Simulation summary

hexagonal Ta₂TiN₃ [P6̄m2]
functional: GGA-PBEsol
cell volume: 61.70 Å³
number of atoms in the cell: 6

tetragonal Al₃IrLa [I4mm]
functional: SevenNet-0 (machine-learned potential)
remark: doubtful: it relaxed to a cell whose proportions differ from the given one's by over 8%
cell volume (Z = 2): 206.2 Å³
volume per atom: 20.62 Å³

tetragonal Mo₆NbTa [P4/mmm]
functional: MS0
cell volume: 127.9 Å³
number of formula units Z: 1

orthorhombic AlCuTi₂ [Pmmm]
functional: MACE-MPA-0 (machine-learned potential)
cell volume (4 atoms): 61.00 Å³

Fe5Pt [Cmmm]
functional: r²SCAN
cell volume: 150.6 Å³
number of formula units Z: 2

tetragonal GeMo₂SiSb₂ [P4̄m2]
functional: GGA-PBEsol
cell volume: 105.1 Å³
number of formula units Z: 1

trigonal Sn₃TaSSe₇ [P3m1]
functional: rVV10
cell volume (Z = 1): 307.4 Å³

triclinic Sn₆Zn₄MnMgSb₃As₉ [P1]
functional: r²SCAN+rVV10
cell volume: 649.0 Å³
number of formula units Z: 1